DFT results

Formula & Space group & System & Theory & Result \\
\hline
Zr$_6$In$_2$N & Fm$\bar{3}$m & (110)-oriented surface, top layer half a layer of Zr, then Zr$_2$In$_2$N & DFT-r2SCAN & outer atoms move out from slab middle (Zr) -0.23 Å \\
NpPt & Cmcm & (110) surface, ending in Pt over Np & DFT-r2SCAN & outer atoms move out from slab middle (Pt) -0.28 Å \\
EuRu$_2$Si$_2$ & I4/mmm & (001)-oriented surface, top layer half a layer of Eu, then Si & DFT-r2SCAN & outer atoms move out from slab middle (Eu) -0.25 Å \\
ZrBi & Cmcm & (010)-oriented surface, top layer Bi, then 2 Bi & DFT-r2SCAN & outer atoms move out from slab middle (Bi) 0.07 Å \\
V$_4$W$_4$Mo$_3$ & C2/m & (311)-oriented surface, top layer V$_4$W$_4$Mo$_3$, then V$_4$W$_4$Mo$_3$ & DFT-r2SCAN & outer atoms move out from slab middle (V) -0.10 Å; outer atoms move out from slab middle (Mo) -0.05 Å; outer atoms move out from slab middle (W) -0.05 Å \\
ZnPt(CN)$_4$ & P4$_2$/mcm & (102)-oriented surface, top layer CN, then CN and ZnPt & DFT-r2SCAN & outer atoms move out from slab middle (N) -0.85 Å; outer atoms move out from slab middle (C) -1.18 Å \\
ScTi$_3$N$_4$ & Cmmm & (201)-oriented surface, top layer ScTi$_3$N$_4$, then ScTi$_3$N$_4$ & DFT-r2SCAN & outer atoms move out from slab middle (N) 0.03 Å; outer atoms move out from slab middle (Sc) 0.05 Å; outer atoms move out from slab middle (Ti) -0.14 Å \\
TlGaI$_4$ & P2$_1$/c & (010)-oriented surface, top layer I (out of GaI), then I, I, Ga (out of GaI), I, Tl, Tl, I, GaI, I, I, I, I, GaI and I & r2SCAN+rVV10 & outer atoms move out from slab middle (I) -0.08 Å \\
Sr$_3$Ga$_3$SbSi$_2$O$_{14}$ & P321 & (10$\bar{1}$0)-oriented surface, top layer O, then Sr & DFT-r2SCAN & outer atoms move out from slab middle (O) -0.13 Å \\
Sr$_2$ZnAsP & Cmc2$_1$ & (100)-oriented surface, top layer Sr$_2$ZnAsP, then Sr$_2$ZnAsP & r2SCAN+rVV10 & outer atoms move out from slab middle (Sr) -0.10 Å; outer atoms move out from slab middle (P) -0.01 Å; outer atoms move out from slab middle (Zn) -0.10 Å; outer atoms move out from slab middle (As) 0.08 Å \\
Cs2PtCl4 & P4/mmm & (100)-oriented surface, a half layer of Cs termination above 2 Cl & r2SCAN+rVV10 & outer atoms move out from slab middle (Cs) -0.34 Å \\
SrLaAuTe2S & Cmcm & (011) surface, ending in Au (out of AuTe) over Te (out of AuTe) and S & r2SCAN+rVV10 & outer atoms move out from slab middle (Au) -0.48 Å \\
NaNdO$_2$ & I4$_1$/amd & (100)-oriented surface, top layer NaNdO$_2$, then NaNdO$_2$ & DFT-r2SCAN & outer atoms move out from slab middle (Na) 0.05 Å; outer atoms move out from slab middle (O) -0.05 Å; outer atoms move out from slab middle (Nd) -0.09 Å \\
TlBe$_2$(BO$_3$)F$_2$ & R32 & (01$\bar{1}$2)-oriented surface, top layer F, then Be & DFT-r2SCAN & outer atoms move out from slab middle (F) -0.32 Å \\
Ti$_2$Cu$_3$ & P4/nmm & (001)-oriented surface, top layer Cu, then Ti, Cu, Cu and Ti & DFT-r2SCAN & outer atoms move out from slab middle (Cu) 0.03 Å \\
wurtz-stannite Cu$_2$FeSiS$_4$ & - & (110)-oriented surface, top layer FeS, then CuS & DFT-r2SCAN & outer atoms move out from slab middle (S) 0.11 Å; outer atoms move out from slab middle (Fe) -0.65 Å \\
U$_2$Ir$_2$Sn & P4/mbm & (100)-oriented surface, top layer half a layer of Sn, then Ir & DFT-r2SCAN & outer atoms move out from slab middle (Sn) -0.15 Å \\
cubic SrMnO$_3$ & - & (110)-oriented surface, top layer half a layer of O, then SrMnO & r2SCAN+U & outer atoms move out from slab middle (O) -0.24 Å \\
NASICON-type BaTi$_4$(PO$_4$)$_6$ & - & (10$\bar{1}$4)-oriented surface, top layer Ti$_2$O$_4$, then O & DFT-r2SCAN & outer atoms move out from slab middle (O) 0.15 Å \\
Ru$_6$ZnSi$_5$ & Immm & (100)-oriented surface, top layer Ru$_6$ZnSi$_5$, then Ru$_6$ZnSi$_5$ & DFT-r2SCAN & outer atoms move out from slab middle (Ru) -0.06 Å; outer atoms move out from slab middle (Zn) 0.27 Å; outer atoms move out from slab middle (Si) -0.03 Å \\
ScRh$_2$Si$_2$ & I4/mmm & (001)-oriented surface, top layer half a layer of Sc, then Si & DFT-r2SCAN & outer atoms move out from slab middle (Sc) -0.50 Å \\
Ba3Er2Cu2PtO10 & C2/m & (100) surface, ending in ErO2 over O & DFT-r2SCAN & outer atoms move out from slab middle (O) -0.15 Å; outer atoms move out from slab middle (Er) -0.35 Å \\
Ba$_2$InGa$_4$Al$_3$ & P$\bar{4}$m2 & (112)-oriented surface, top layer Al, then Ga & DFT-r2SCAN & outer atoms move out from slab middle (Al) -0.21 Å \\
AgGaGeO$_4$ & I$\bar{4}$ & (100)-oriented surface, top layer O, then O and AgGaGe & DFT-r2SCAN & outer atoms move out from slab middle (O) -0.08 Å \\